Computed values

r2SCAN predicts that Ti$_2$TaCo (P4/mmm) has a cell volume V of 61.80 Å³, a number of formula units Z of 1 and a volume per atom of 15.45 Å³. r2SCAN+rVV10 gives MgHgTe2 (I-42d) a volume of the unit cell (16 atoms) of 544.3 Å³. PET-OMat-S (machine-learned potential) predicts that CoNi2Zn (P4/mmm) has a unit cell volume (4 atoms) of 45.74 Å³. PBEsol gives InSn$_2$ (I4/mmm) a unit cell volume (6 atoms) of 157.3 Å³. vdW-DF3-opt2 predicts that TmPO$_4$ (thulium phosphate) (I4$_1$/amd) has a unit cell volume (24 atoms) of 277.2 Å³. PBEsol predicts that Ag$_2$Li$_3$F$_5$ (I4/mmm) has a cell volume V of 207.4 Å³ and a number of formula units Z of 2. rigid-ion Morse (force field) predicts that Si$_2$GeO$_6$ (C2) has a unit cell volume of 247.2 Å³ and a number of atoms in the cell of 18. HSE06 gives MnPtF6 (R-3) a volume of the conventional unit cell (hexagonal axes) of 342.5 Å³, a number of formula units Z of 3 and a volume per atom of 14.27 Å³. MS1 gives SrNbNO$_2$ (P4mm) a unit cell volume (Z = 1) of 72.17 Å³. r2SCAN predicts that Er2PdGa3 (Cm) has a unit-cell volume of 232.0 Å³ and a number of formula units Z of 2. PBE predicts that Li2SnMoO6 (R3) has a unit cell volume (hexagonal axes, Z = 3) of 321.4 Å³. r2SCAN gives Zn$_3$WN$_4$ (P-43m) a unit cell volume (Z = 1) of 97.12 Å³. HSE06 gives akimotoite (MgSiO3) (R-3) a cell volume (hexagonal axes, Z = 6) of 262.1 Å³. PBEsol gives SrMgAu$_2$Ge$_2$ (P-3m1) a conventional cell volume of 124.0 Å³, a number of atoms in the cell of 6 and a volume per atom of 20.66 Å³. Stillinger-Weber (force field) gives Hg2Zn3Se4Te (R3m) a cell volume V (hexagonal axes) of 778.3 Å³, a number of formula units Z of 3 and a volume per atom of 25.94 Å³. MACE-MPA-0 (machine-learned potential) gives Sr$_4$Ir$_2$CdIn$_3$ (Cm) a conventional cell volume (20 atoms) of 587.6 Å³ and a volume per atom of 29.38 Å³. MACE-MPA-0 (machine-learned potential) gives Y$_2$Mo$_2$O$_7$ (Fd-3m) a unit cell volume of 1124 Å³ and a number of atoms in the cell of 88. PET-OMAD-S (machine-learned potential) predicts that In2Ga4AsP3Bi2 (C2) has a cell volume of 615.1 Å³, a number of formula units Z of 2 and a volume per atom of 25.63 Å³. r2SCAN predicts that CoBe$_4$B (F-43m) has a volume of the unit cell of 176.4 Å³ and a number of formula units Z of 4. r2SCAN predicts that SrCuCrS$_3$ (P2$_1$/m) has a volume of the conventional unit cell of 229.8 Å³ and a number of formula units Z of 2. r2SCAN predicts that ordered GeSe$_{1.5}$S$_{0.5}$ (Fmm2) has a unit-cell volume of 546.2 Å³ and a number of atoms in the cell of 24. HSE06 predicts that Ag$_3$Cu$_2$ (Fmmm) has a unit cell volume of 309.4 Å³, a number of atoms in the cell of 20 and a volume per atom of 15.47 Å³. SevenNet-l3i5 (machine-learned potential) gives ZrTi$_2$V$_2$N$_5$ (Immm) a unit-cell volume (Z = 2) of 193.7 Å³ and a volume per atom of 9.686 Å³. SevenNet-0+D3(BJ) (machine-learned potential) gives rhombohedral tungsten disulfide a unit cell volume (hexagonal axes) of 156.6 Å³ and a number of atoms in the cell of 9.